KCr₂O₄ (potassium chromium oxide) (C2/m, no. 12) by DFT (PBE) => mass per unit volume 3.68 g/cm3, E_compound − E_competing phases 42 meV atom⁻¹, cohesive energy 5.01 eV/atom, density of states at the Fermi level 0.45 per eV per atom
bismuth indate (R3c, no. 161) by r²SCAN+U => mass per unit volume 8.52 g/cm3, E_compound − E_competing phases 31 meV atom⁻¹
Re₆Ni₇B₆ (rhenium nickel boride) (R3̄m, no. 166) by r2SCAN meta-GGA => mass per unit volume 12.43 g/cm3, E_compound − E_competing phases 292 meV atom⁻¹, cohesive energy 6.04 eV/atom
InPaO₄ (indium protactinium oxide) (I4₁/amd, no. 141) by r2SCAN meta-GGA => mass per unit volume 9.14 g/cm3, cohesive energy 6.32 eV/atom
Zr-Rh-In compound Zr₂Rh₂In (P4/mbm, no. 127) by r2SCAN meta-GGA => mass per unit volume 8.95 g/cm3, E_compound − E_competing phases 2 meV atom⁻¹, cohesive energy 5.72 eV/atom, density of states at the Fermi level 0.59 per eV per atom
K2U3O9 (P4mm) by r²SCAN+U => mass per unit volume 6.70 g/cm3
AgAuS (silver gold sulfide) (I4₁/amd, no. 141) by r2SCAN meta-GGA => mass per unit volume 7.36 g/cm3, E_compound − E_competing phases 26 meV atom⁻¹, cohesive energy 3.16 eV/atom; vs lab value: AgAuS (petrovskaite): density = 9.44 g/cm³ (X-ray density)
Cs₂PoO₃ (P2₁/c, no. 14) by r2SCAN meta-GGA => mass per unit volume 5.70 g/cm3, E_compound − E_competing phases -85 meV atom⁻¹, cohesive energy 3.45 eV/atom
TiNb₂CN₂ (P6̄m2, no. 187) by DFT (PBEsol) => mass per unit volume 7.211 g/cm3, mean distance to the closest neighbouring atom 2.187 angstrom, lattice parameter along the a axis 2.950 angstrom, unit cell dimension c 8.364 angstrom, average nearest-neighbor distance at the 6-coordinate Nb site 2.223 angstrom
Sm₃Ga₅SiO₁₄ (P3, no. 143) by r2SCAN meta-GGA => mass per unit volume 6.26 g/cm3, E_compound − E_competing phases 34 meV atom⁻¹
c-boron nitride by r2SCAN meta-GGA => mass per unit volume 3.50 g/cm3, E_compound − E_competing phases 59 meV atom⁻¹, cohesive energy 6.81 eV/atom; vs lab value: density = 3.49 g/cm³ (zincblende, ceramic, sintered compact), cohesive energy = 6.7 eV per atom (zincblende)
ZrTiTe₂ (zirconium titanium telluride) (P6̄m2, no. 187) by r²SCAN+rVV10 => mass per unit volume 7.25 g/cm3, E_compound − E_competing phases 46 meV atom⁻¹, cohesive energy 4.85 eV/atom, density of states at the Fermi level 0.17 per eV per atom
La₄BiO₄Cl (Cmmm, no. 65) by r²SCAN+rVV10 => mass per unit volume 6.56 g/cm3, E_compound − E_competing phases -23 meV atom⁻¹, cohesive energy 6.46 eV/atom
CsGdPt₆B₂ (cesium gadolinium platinum boride) (P6/mmm, no. 191) by r2SCAN meta-GGA => mass per unit volume 11.13 g/cm3, cohesive energy 5.67 eV/atom, density of states at the Fermi level 0.24 per eV per atom
Cs₃PdAuO₄ (cesium palladium gold oxide) (P1, no. 1) by r²SCAN+rVV10 => mass per unit volume 5.92 g/cm3, E_compound − E_competing phases 76 meV atom⁻¹, cohesive energy 3.47 eV/atom
Ba₂AlSi₃ (barium aluminum silicide) (R32, no. 155) by r2SCAN meta-GGA => mass per unit volume 4.01 g/cm3, E_compound − E_competing phases 68 meV atom⁻¹, cohesive energy 4.01 eV/atom, density of states at the Fermi level 0.29 per eV per atom
Pt₂NiSi (platinum nickel silicide) (Fmmm, no. 69) by r2SCAN meta-GGA => mass per unit volume 14.90 g/cm3, E_compound − E_competing phases 72 meV atom⁻¹, cohesive energy 5.68 eV/atom, density of states at the Fermi level 0.26 per eV per atom
caesium chloride (P6̄m2, no. 187) by r²SCAN+rVV10 => mass per unit volume 3.37 g/cm3, E_compound − E_competing phases 43 meV atom⁻¹, cohesive energy 3.34 eV/atom; vs lab value: CsCl (CsCl type, Pm-3m): density = 3.99 g/cm³ (293 K, X-ray density); CsCl (Pm-3m): cohesive energy = 153.1 kcal/mol
Tl3VO4 (Imm2) by r2SCAN meta-GGA => mass per unit volume 7.68 g/cm3, cohesive energy 4.46 eV/atom
CrTiF₅ (chromium titanium fluoride) (C2/c, no. 15) by r2SCAN meta-GGA => mass per unit volume 3.35 g/cm3, E_compound − E_competing phases 36 meV atom⁻¹, cohesive energy 5.03 eV/atom
ZnAlPSe (Pmc2₁, no. 26) by r2SCAN meta-GGA => mass per unit volume 3.83 g/cm3, E_compound − E_competing phases 46 meV atom⁻¹, cohesive energy 3.50 eV/atom
LaBe₂B₂ (lanthanum beryllium boride) (I4/mmm, no. 139) by r2SCAN meta-GGA => mass per unit volume 4.92 g/cm3, cohesive energy 4.83 eV/atom, density of states at the Fermi level 0.294 per eV per atom
Gd-Sn compound GdSn₂ (Cmcm, no. 63) by r2SCAN meta-GGA => mass per unit volume 8.15 g/cm3, E_compound − E_competing phases -16 meV atom⁻¹, cohesive energy 4.13 eV/atom, density of states at the Fermi level 0.38 per eV per atom
K3Sb (P63/mmc) by DFT (PBEsol) => mass per unit volume 2.368 g/cm3, mean distance to the closest neighbouring atom 3.510 angstrom, lattice parameter along the a axis 6.020 angstrom, mean first-shell distance at the K site 3.822 angstrom; vs lab value: density = 2.35 g/cm³ (hexagonal, calculated from crystal structure), a = 6.037, c = 10.717 Å (Na3As type)
EuPdPb (Pnma) by DFT (PBE) => mass per unit volume 10.17 g/cm3, E_compound − E_competing phases -39 meV atom⁻¹, cohesive energy 3.51 eV/atom, density of states at the Fermi level 0.86 per eV per atom
Li₃Cu₂Cr₅Se₁₀ (lithium copper chromium selenide) (R3m, no. 160) by r²SCAN+rVV10 => mass per unit volume 5.39 g/cm3, E_compound − E_competing phases 30 meV atom⁻¹, cohesive energy 3.83 eV/atom, density of states at the Fermi level 0.11 per eV per atom
SnNbS₂ (tin niobium sulfide) (P6₃/mmc, no. 194) by r2SCAN meta-GGA => mass per unit volume 5.41 g/cm3, E_compound − E_competing phases 0 meV atom⁻¹, cohesive energy 4.89 eV/atom, density of states at the Fermi level 0.28 per eV per atom; vs lab value: density = 5.51 g/cm³ (X-ray density, X-ray powder diffraction)
K₂PbBe₂F₈ (potassium lead beryllium fluoride) (R3̄m, no. 166) by r2SCAN meta-GGA => mass per unit volume 4.39 g/cm3, E_compound − E_competing phases -11 meV atom⁻¹, cohesive energy 4.69 eV/atom; vs lab value: density = 4.29 g/cm³ (palmierite type, X-ray diffraction)
TmNi2Sn (P63/mmc) by r2SCAN meta-GGA => mass per unit volume 9.99 g/cm3, E_compound − E_competing phases 35 meV atom⁻¹, density of states at the Fermi level 0.62 per eV per atom
monoclinic molybdenum(IV) oxide (P2₁/c, no. 14) by r²SCAN+rVV10 => mass per unit volume 6.51 g/cm3, E_compound − E_competing phases -64 meV atom⁻¹, cohesive energy 6.06 eV/atom, density of states at the Fermi level 0.16 per eV per atom; vs lab value: density = 6.5 g/cm³ (monoclinic (distorted rutile)), cohesive energy = 6.03 eV per atom (atomization enthalpy at 298 K, from measured heats, thermochemical cycle)
tritin tetraoxide (P2₁/c, no. 14) by r2SCAN meta-GGA => mass per unit volume 5.94 g/cm3, E_compound − E_competing phases 15 meV atom⁻¹, cohesive energy 4.61 eV/atom
SrY₂S₄ (strontium yttrium sulfide) (Cmcm, no. 63) by r2SCAN meta-GGA => mass per unit volume 3.76 g/cm3, E_compound − E_competing phases 14 meV atom⁻¹, cohesive energy 5.57 eV/atom; vs lab value: SrY2S4 (Th3P4 type, I-43d): density = 4.2 g/cm³ (pycnometer)